C15H16BrNO5 in P-1, triclinic was studied in r2SCAN+rVV10, where its average QTAIM charge of C equals 0.20 e, its average QTAIM charge of H equals 0.07 e, its average QTAIM charge of O equals -0.90 e, its average QTAIM charge of N equals 0.42 e and its average QTAIM charge of Br equals -0.10 e.

C6H12N2O8S2 in P-1, triclinic was studied in r2SCAN+rVV10, where its average QTAIM charge of C equals 0.10 e, its average QTAIM charge of H equals 0.41 e, its average QTAIM charge of O equals -1.40 e, its average QTAIM charge of N equals -1.18 e and its average QTAIM charge of S equals 4.05 e.

InPaBr6 in C2/m, monoclinic was studied in r2SCAN+rVV10, where its average QTAIM charge of In equals 0.80 e, its average QTAIM charge of Pa equals 2.42 e and its average QTAIM charge of Br equals -0.54 e.

Within DFT (r2SCAN), Zr4C2P in Cmcm is found to have an average QTAIM charge of Zr of 1.57 e, an average QTAIM charge of C of -2.19 e and an average QTAIM charge of P of -1.90 e.

Hf3NiGe3 in C2/m, monoclinic was studied in DFT (r2SCAN), where its average QTAIM charge of Hf equals 1.45 e, its average QTAIM charge of Ni equals -0.75 e and its average QTAIM charge of Ge equals -1.19 e.

Within DFT (r2SCAN), YHf2N3 in P-3m1, trigonal is found to have an average QTAIM charge of Y of 1.75 e, an average QTAIM charge of Hf of 2.12 e and an average QTAIM charge of N of -2.00 e.

Within DFT (r2SCAN), Ni2IrZn in Cm, monoclinic is found to have an average QTAIM charge of Ni of 0.08 e, an average QTAIM charge of Ir of -0.57 e and an average QTAIM charge of Zn of 0.42 e.

Ba2AgAu3Ga4 in P-4m2, tetragonal was studied in DFT (r2SCAN), where its average QTAIM charge of Ba equals 1.30 e, its average QTAIM charge of Ag equals -0.41 e, its average QTAIM charge of Au equals -1.07 e and its average QTAIM charge of Ga equals 0.25 e.

Within r2SCAN+U, LiInUBr6 in P-31c, trigonal is found to have an average QTAIM charge of Li of 0.92 e, an average QTAIM charge of In of 0.80 e, an average QTAIM charge of U of 2.26 e and an average QTAIM charge of Br of -0.66 e.

Within r2SCAN+U, MnPtHfO6 in P42nm, tetragonal is found to have an average QTAIM charge of Mn of 2.05 e, an average QTAIM charge of Pt of 1.71 e, an average QTAIM charge of Hf of 2.74 e and an average QTAIM charge of O of -1.08 e.

Within r2SCAN+rVV10, Cs2MnTiSe4 in Fddd is found to have an average QTAIM charge of Cs of 0.82 e, an average QTAIM charge of Mn of 1.04 e, an average QTAIM charge of Ti of 1.65 e and an average QTAIM charge of Se of -1.08 e.

Ti3In2Al in P4/mmm, tetragonal was studied in DFT (r2SCAN), where its average QTAIM charge of Ti equals 0.82 e, its average QTAIM charge of In equals -0.84 e and its average QTAIM charge of Al equals -0.78 e.

Within r2SCAN+rVV10, C18H12CuN6S4 in P-1, triclinic is found to have an average QTAIM charge of Cu of 0.66 e, an average QTAIM charge of C of 0.31 e, an average QTAIM charge of N of -1.31 e, an average QTAIM charge of H of 0.19 e and an average QTAIM charge of S of -0.16 e.

LaPt2Al3 in P6/mmm was studied in DFT (r2SCAN), where its average QTAIM charge of La equals 1.53 e, its average QTAIM charge of Pt equals -2.76 e and its average QTAIM charge of Al equals 1.33 e.

2H-LiNbSe2 in P63/mmc was studied in DFT (r2SCAN), where its average QTAIM charge of Li equals 0.89 e, its average QTAIM charge of Nb equals 1.36 e and its average QTAIM charge of Se equals -1.12 e.

Tl4Te2Se5 in Cm, monoclinic was studied in r2SCAN+rVV10, where its average QTAIM charge of Tl equals 0.52 e, its average QTAIM charge of Te equals 0.48 e and its average QTAIM charge of Se equals -0.61 e.

Within r2SCAN+rVV10, CsTl2In3Br6 in C2/m, monoclinic is found to have an average QTAIM charge of Cs of 0.81 e, an average QTAIM charge of Tl of 0.67 e, an average QTAIM charge of In of 0.71 e and an average QTAIM charge of Br of -0.71 e.

Within DFT (r2SCAN), CaAuAs in P63/mmc, hexagonal is found to have an average QTAIM charge of Ca of 1.48 e, an average QTAIM charge of Au of -0.74 e and an average QTAIM charge of As of -0.74 e.

Within DFT (r2SCAN), TiMo7 in P4/mmm, tetragonal is found to have an average QTAIM charge of Ti of 1.19 e and an average QTAIM charge of Mo of -0.17 e.

Within DFT (r2SCAN), Au2InGa3 in P-1, triclinic is found to have an average QTAIM charge of Au of -0.95 e, an average QTAIM charge of In of 0.61 e and an average QTAIM charge of Ga of 0.43 e.

Sr2Mg6Sn3 in P-62m was studied in DFT (r2SCAN), where its average QTAIM charge of Sr equals 1.38 e, its average QTAIM charge of Mg equals 1.21 e and its average QTAIM charge of Sn equals -2.92 e.

Within DFT (r2SCAN), ScMoC2 in P63/mmc, hexagonal is found to have an average QTAIM charge of Sc of 1.70 e, an average QTAIM charge of Mo of 1.47 e and an average QTAIM charge of C of -1.59 e.

YScCF2 in P3m1 was studied in DFT (r2SCAN), where its average QTAIM charge of Y equals 2.00 e, its average QTAIM charge of Sc equals 1.92 e, its average QTAIM charge of C equals -2.22 e and its average QTAIM charge of F equals -0.85 e.

La2Pt6As in C2/m, monoclinic was studied in DFT (r2SCAN), where its average QTAIM charge of La equals 1.66 e, its average QTAIM charge of Pt equals -0.57 e and its average QTAIM charge of As equals 0.11 e.

Sc2NbZn in P4/mmm was studied in DFT (r2SCAN), where its average QTAIM charge of Sc equals 1.32 e, its average QTAIM charge of Nb equals -1.31 e and its average QTAIM charge of Zn equals -1.33 e.

Sc4Ru3Ga in R-3m was studied in DFT (r2SCAN), where its average QTAIM charge of Sc equals 1.48 e, its average QTAIM charge of Ru equals -1.63 e and its average QTAIM charge of Ga equals -1.04 e.

DyTi2Ga4 in I4/mmm, tetragonal was studied in DFT (r2SCAN), where its average QTAIM charge of Dy equals 1.46 e, its average QTAIM charge of Ti equals 1.03 e and its average QTAIM charge of Ga equals -0.88 e.

Within DFT (r2SCAN), Ag3Se2 in C2/m, monoclinic is found to have an average QTAIM charge of Ag of 0.35 e and an average QTAIM charge of Se of -0.53 e.

Within DFT (r2SCAN), Ag4InF8 in R-3m, rhombohedral is found to have an average QTAIM charge of Ag of 0.90 e, an average QTAIM charge of In of 2.17 e and an average QTAIM charge of F of -0.72 e.

CaRh2Sn2 in I4/mmm, tetragonal was studied in DFT (r2SCAN), where its average QTAIM charge of Ca equals 1.45 e, its average QTAIM charge of Rh equals -0.76 e and its average QTAIM charge of Sn equals 0.03 e.

Within DFT (r2SCAN), Nb4SiSe8 in R3m, rhombohedral is found to have an average QTAIM charge of Nb of 1.34 e, an average QTAIM charge of Si of 1.88 e and an average QTAIM charge of Se of -0.91 e.

Within DFT (r2SCAN), CaPd7Te2 in I4/mmm is found to have an average QTAIM charge of Ca of 1.35 e, an average QTAIM charge of Pd of -0.28 e and an average QTAIM charge of Te of 0.30 e.